Computed values

* V8Mn (I4/mmm): r2SCAN meta-GGA V 3d orbital occupancy per atom 4.0, E_F-referenced center of mass of the occupied V 3d partial DOS -1.43 eV, Mn 3d orbital occupancy per atom 5.9, E_F-referenced center of mass of the occupied Mn 3d partial DOS -1.84 eV
* orthorhombic Cu2PdSrSi (#44): r2SCAN meta-GGA avg. Bader charge (Sr) 1.40 e, avg. Bader charge (Pd) -0.84 e, avg. Bader charge (Cu) -0.27 e, avg. Bader charge (Si) -0.01 e
* Ti2PdCu (I4/mmm): r2SCAN meta-GGA electric field gradient V_zz at Ti 0.25 ×10²¹ V/m², quadrupole asymmetry parameter for titanium 0.00, unsigned quadrupole coupling constant (QCC) of Ti 1.48 MHz, highest pure quadrupole resonance frequency of titanium 0.318 MHz, electric field gradient V_zz at Pd -5.57 ×10²¹ V/m², quadrupole asymmetry parameter for palladium 0.00
* CsCdUTe3 (Cmcm): r2SCAN+rVV10 spontaneous magnetization 0.15 T